DFT results

formula, symmetry, method, result
orthorhombic Cr1 O4 Ta1, #65, r2SCAN+U, mean Bader charge (Cr) 1.94 e; mean Bader charge (Ta) 3.05 e; mean Bader charge (O) -1.25 e
rhombohedral Ir2 La4 Se1, #166, r2SCAN+rVV10, mean Bader charge (La) 1.29 e; mean Bader charge (Ir) -1.92 e; mean Bader charge (Se) -1.34 e
Ru3Rh13, Amm2, r²SCAN, mean Bader charge (Ru) 0.20 e; mean Bader charge (Rh) -0.05 e
Pb2SeS, R-3m, r2SCAN+rVV10, mean Bader charge (Pb) 1.00 e; mean Bader charge (Se) -0.95 e; mean Bader charge (S) -1.05 e
monoclinic Br8 K2 Pb1 U1, #10, r2SCAN+U, mean Bader charge (K) 0.86 e; mean Bader charge (Pb) 1.24 e; mean Bader charge (U) 2.28 e; mean Bader charge (Br) -0.65 e
trigonal Ca1 La1 P2 Pd2, #164, r²SCAN, mean Bader charge (Ca) 1.45 e; mean Bader charge (La) 1.68 e; mean Bader charge (Pd) -0.58 e; mean Bader charge (P) -0.99 e
Tl2MnZr2Se6, C2/m, r2SCAN+rVV10, mean Bader charge (Tl) 0.61 e; mean Bader charge (Mn) 1.19 e; mean Bader charge (Zr) 2.05 e; mean Bader charge (Se) -1.08 e
rhombohedral Fe2 O8 Sr3, #166, r2SCAN+U, mean Bader charge (Sr) 1.66 e; mean Bader charge (Fe) 1.84 e; mean Bader charge (O) -1.08 e